| compound | space group | method | remark | result |
|---|---|---|---|---|
| a-MgSrO2/GaN heterojunction | - | r²SCAN with hybrid band edges | a learned potential made the glass | valence band offset of GaN with respect to MgSrO2 0.714 eV |
| AmKS4Si | P21 | r²SCAN+rVV10 | - | net spin moment 0.86 μB per atom |